[r2SCAN] Al7Mn5Hf [Imm2]: bulk modulus B0 = 102 GPa
[r2SCAN] IrScBiO6 [P-31c], T/K = 300: median mean free path (MFP) of heat-conducting phonons = 9.1 nm, median phonon group velocity (heat-carrying modes) = 2.0 km s⁻¹, median lifetime of heat-carrying phonons = 5.4 ps
[r2SCAN+rVV10] AgTaNbS4 [P3m1]: E_exf per unit area = 25.0 meV/Å², energy cost per atom of exfoliating a layer = 35 meV per atom, interlayer binding energy for an energetically more favourable stacking = 27.0 meV/Å², Fermi-level DOS of the isolated layer = 0.34 per eV per atom, vacuum level difference between the two sides of the monolayer = 0.15 eV
[r2SCAN+rVV10] Sc2YBa3Li3O9 [C222_1]: rigidity modulus = 65 GPa, Young's modulus = 163 GPa
[r2SCAN] GaTi3O [Cmcm], (110)-oriented surface, d_slab = 5.9 Å: electronic density of states near the Fermi level (within about 0.2 eV) = 0.919 states/eV per atom
[LDA] Sr3Zn4Si2 [C2/m]: electronic density of states near the Fermi level (within about 0.2 eV) = 0.488 states/eV per atom
[r2SCAN] SnRuSc2 [P4/mmm] (remark: metallic, and in good metals electrons carry most of the heat): carrier thermal conductivity LσT at 300 K calculated with PBEsol = 33 W/(m·K), ratio of bulk modulus to shear modulus = 2.46, speed of sound (longitudinal) = 4.68 km s⁻¹, shear-wave speed cs = 2.41 km s⁻¹, average sound velocity = 2.69 km s⁻¹, ΘD = 297 K, κph,min = 0.72 W/(m·K)
[PBEsol] AlPt6Mg5 [Immm], (001)-oriented surface, d_slab = 18.7 Å: electronic density of states near the Fermi level (within about 0.2 eV) = 0.325 states/eV per atom
[r2SCAN+rVV10] AlSnPo [R-3m]: E_f = -0.13 eV/atom
[r2SCAN with HSE06 band edges] Na2PdO2 [Immm], interstitial Na (remark: further charges may be stable): zero-phonon energy for hole capture at a centre of charge 0 = 2.14 eV, Franck–Condon shift for hole capture at charge 0 = 0.89 eV, average vibrational quantum for hole capture by a center of charge 0 = 55 meV, lower limit of the Huang-Rhys parameter for hole capture at q = 0 = 16.2, classical activation energy for non-radiative capture of a hole by the defect with charge 0 = 0.44 eV, PL peak position for radiative hole capture by the 0 charge state = 1.25 eV
[r2SCAN shifted to the HSE06 gap] spinel Al2HgSe4: static refractive index n(0) = 2.85, electronic dielectric constant = 8.11, n at 589 nm = 3.13, E_onset (direct absorption, α = 1/μm) = 1.43 eV, calculated absorption onset relative to the band gap = 0.06 eV, E_onset (direct absorption, α = 10/μm) = 2.50 eV
[HSE06] Rh2TiHfSb2 [Pm]: calculated min. direct gap = 1.47 eV, calculated band gap in the presence of spin-orbit coupling = 1.41 eV, calculated lowest direct energy gap with spin–orbit effects = 1.44 eV
[PBEsol] Ga4PAsSb2 [Amm2]: mean atomic volume = 24.8 Å3/atom
[PBEsol] VTi2 [I4/mmm]: rigidity modulus = 28 GPa, Young's modulus = 79 GPa
[r2SCAN+rVV10] AgLa5Te4 [Immm]: calculated band gap in the presence of spin-orbit coupling = 0.00 eV
[r2SCAN+SOC] WHfK2O6 [Fm-3m]: valence-band spin-orbit splitting ΔSO = 0.018 eV, hole-band spin splitting = 0.00 meV, linear spin-splitting coefficient for holes = 0.00 eV Å, conduction-band spin-orbit splitting ΔSO = 0.45 eV, spin splitting of the conduction band = 0.00 meV
[r2SCAN+rVV10] Sr2SnS4 [Ama2], neutral Sr vacancy, site 4b at 0.25 0.19 0.46, Sr-rich: ΔM_tot = 0.0 Bohr magnetons
[r2SCAN] YGd7O12 [I2_12_12_1]: rigidity modulus = 59.6 GPa, Young's modulus = 157 GPa, Poisson's ratio ν = 0.32, mass density = 7.33 g cm⁻³, bulk modulus (K) = 143 GPa, universal elastic anisotropy (AU) = 0.12
[PBEsol+DMFT] ZnMoH6 [R-3m]: max. long-lived d moment (PM state) = 0.051 Bohr magnetons, max. instantaneous d moment = 1.690 Bohr magnetons
[r2SCAN] Ca2LaNbO6 [Pc]: rigidity modulus = 65.6 GPa, Young's modulus = 170 GPa, Poisson's ratio ν = 0.30, mass density = 4.97 g cm⁻³, bulk modulus (K) = 138 GPa, universal elastic anisotropy (AU) = 0.20
[r2SCAN] Ru5CoHf2B2 [P4/mbm]: electronic density of states N(EF) with SO coupling = 0.41 per eV per atom, E_coh (SOC) = 6.52 eV/atom
[r2SCAN+rVV10] AsTeSe2 [P1]: stiffness coefficient c44 = 10.5 GPa, stiffness coefficient c55 = 9.7 GPa, stiffness coefficient c66 = 5.4 GPa, stiffness coefficient c14 = -0.3 GPa, stiffness coefficient c15 = 0.6 GPa, stiffness coefficient c16 = 0.3 GPa
[r2SCAN] PtPd2Y8 [C2/m]: μ0M = 0.026 T, Fermi-level spin polarization = 3 %
[HSE06] Rb2WO4 [C2/m]: calculated band gap = 6.17 eV
[r2SCAN] CuAcIO6 [C2]: μ0M = 0.091 T
[r2SCAN] sørensenite (Na4Be2SnSi6O18·2H2O): energy offset between the first and second valence bands = 0.02 eV
[r2SCAN] NbAlCa2O6 [I4/m]: energy offset between the first and second valence bands = 0.00 eV
[r2SCAN+rVV10] Cu2Te2Se5 [C2/m]: ρλ figure of merit along the worst transport axis = 218 ×10⁻¹⁶ Ω m²
[r2SCAN+U+rVV10] In2MnCdCl6 [R-3]: maximum sphere-projected spin moment = 4.46 Bohr magnetons
[r2SCAN] Au4CaSi [Cmcm]: N(EF) = 0.36 per eV per atom
[r2SCAN] Sn2PtPdBa [I-4m2]: electronic density of states N(EF) with SO coupling = 0.58 per eV per atom
[r2SCAN+SOC] ZrSe2 [P6_3mc] (remark: The undoped crystal's own electrons and holes change the coefficient by 10 μV/K or more up to 10¹⁸ per cm³ at 600 K and up to 10¹⁹ at 900 K, and the second set's often at heavier doping and lower temperature too. Those values hang on the gap, and on giving electrons and holes the same relaxation time. r2SCAN usually makes a gap too narrow. HSE06 gives these bands a gap of 0.92 eV): thermoelectric power of the undoped crystal parallel to the a axis at 600 K = -107 uV/K, thermoelectric power of the undoped crystal parallel to the a axis at 900 K = -105 uV/K, intrinsic Scc(600 K) = 640 uV/K, intrinsic Scc(900 K) = 460 uV/K